DFT results

Q: What does HSE06+D3(BJ) give for Al4TeSeS2 (space group No. 160)?
A: The calculated minimum direct band gap is 2.052 eV.

Q: What does RS-DDH give for CS14 (space group No. 166) (4 GPa)?
A: The calculated minimum direct band gap is 3.588 eV.

Task: estimate the rev-vdW-DF2 result for a 2D sheet of MoW2S6 (space group No. 8) (1-layer slab).
Answer: calculated minimum direct band gap 1.747 eV

Q: What does HSE12s give for Na4ZnMgSi2Se8 (space group No. 38) (1 GPa)?
A: The calculated minimum direct band gap is 2.306 eV.

Q: What does HSE give for Ca2NI (space group No. 194) (biaxial ε∥ = +3%, (10-10) plane)?
A: The calculated minimum direct band gap is 3.159 eV.

Task: estimate the r2SCAN50 result for AlTlPAs (space group No. 9).
Answer: calculated minimum direct band gap 3.227 eV

Task: estimate the evGW0@r2SCAN result for TaLi7O6 (space group No. 146) (biaxial ε∥ = +0.5%, (10-10) plane).
Answer: calculated minimum direct band gap 7.611 eV

Task: estimate the HSE result for Zn3STe2 (space group No. 44).
Answer: calculated minimum direct band gap 2.117 eV

Task: estimate the GLLB-SC result for NaTaO3 (space group Cmmm).
Answer: calculated minimum direct band gap 5.207 eV
When NaTaO3 (orthorhombic perovskite, Pnma) is measured, the band gap is 4.0 eV.

Task: estimate the DSH result for rhombohedral potassium metaniobate.
Answer: calculated minimum direct band gap 5.658 eV

Task: estimate the HSE result for Mg2STe (space group No. 122).
Answer: calculated minimum direct band gap 3.354 eV

Q: What does r2SCAN+SOC give for ZnCaFr2I6 (space group No. 164)?
A: The calculated minimum direct band gap is 2.453 eV.